Calculated properties

chalcopyrite CdGeAs2, cadmium antisite on the germanium site (Cd_Ge), in the growth that favours it most by r2SCAN+rVV10 with HSE06 band edges (remark: further charges may be stable) -> formation energy for E_F in the middle of the band gap 1.31 eV
Ni5AuSe8 (F-43m) by HSE06 hybrid DFT -> computed E_g 0.00 eV
Ti4Al3 (P6/mmm), +1.5% shear strain between [1-100] and [0001] by DFT-LDA -> density of states within about 0.2 eV of the Fermi energy 0.607 states/eV per atom, strain energy per atom 1.019 meV atom⁻¹, shear stress component 1.414 GPa
NiAlAtO6 (P42nm) by r2SCAN+U -> modulus of the aluminum nuclear quadrupole coupling e²Qq/h 2.57 MHz, position of the highest-frequency peak in the aluminum NQR spectrum 0.770 MHz, EFG tensor eigenvalue V_zz for At 7.00 ×10²¹ V/m², η_Q(At) 0.67
Bi4GeS7 (Cm) by r2SCAN+rVV10 shifted to the HSE06 gap -> computed absorption edge offset above E_g 0.28 eV, direct absorption onset at α = 10 μm⁻¹ 1.90 eV, optical absorption coefficient for vertical transitions at a wavelength of 589 nm 18 per μm, ideal solar conversion efficiency of a 0.5 micron thick PV cell without phonon-assisted absorption 26.3 %
In2AsP (P-4m2), phosphorus antisite on the indium site (P_In) by DD-RSH-CAM (remark: further charges may be stable) -> transition level ε(2+/+) measured from the VBM 0.79 eV, transition level ε(2+/+) measured down from the CBM 0.13 eV
SnCoF6 (R-3) by r2SCAN+U -> m_h (∥ ab) 36 m₀
Au6Ag (R-3) by r2SCAN meta-GGA -> formation energy from the elements -0.01 eV per atom
MgO (Fm-3m), fluorine-nitrogen pair (F_O–N_O) by HSE06 hybrid DFT (remark: F_O–N_O(+4) may not be converged) -> net magnetic moment of the defect with charge +4 0 μB
SnHfNi2O6 (R3) by r2SCAN+U -> C11 319 GPa, C12 147 GPa, C13 138 GPa, C33 281 GPa, C44 102 GPa, C14 -6.3 GPa
RuCoRbF6 (P-1) by r2SCAN+U -> m*_h (∥ [01−1]) 2.2 m₀, m*_h (∥ [011]) 22 m₀
NiAuAg3In (P-6m2) by r2SCAN meta-GGA -> density of states within about 0.2 eV of the Fermi energy 0.400 states/eV per atom
K2Na4BiSb (P-6m2) by r2SCAN+rVV10 shifted to the HSE06 gap -> computed absorption edge offset above E_g 0.11 eV, direct absorption onset at α = 10 μm⁻¹ 1.82 eV, optical absorption coefficient for vertical transitions at a wavelength of 589 nm 26 per μm, ideal solar conversion efficiency of a 0.5 micron thick PV cell without phonon-assisted absorption 12.1 %
Sn2GaLa6 (P-62m) by DFT (PBEsol) -> atomic volume 30.6 Å³ per atom
InRhBa (C2/m) by r2SCAN meta-GGA -> Fermi-level DOS projected onto Ba 5d orbitals (per eV per Ba atom) 0.37, Fermi-level DOS projected onto Rh 4d orbitals (per eV per Rh atom) 0.50, Fermi-level DOS projected onto In 5s orbitals (per eV per In atom) 0.050, Fermi-level DOS projected onto In 5p orbitals (per eV per In atom) 0.71
antiperovskite Mg3SbN, at 300 K by r2SCAN meta-GGA -> lattice thermal conductivity 8.7 W m⁻¹ K⁻¹, lattice thermal conductivity without isotope scattering 9.0 W m⁻¹ K⁻¹, κ_L at 100 nm grain size 6.2 W m⁻¹ K⁻¹, thermal diffusivity of the lattice 4.0 mm²/s, constant-volume volumetric heat capacity ρc_v 2.19 MJ/(m³ K), heat-capacity-weighted mean anharmonic linewidth relative to frequency (%) 1.4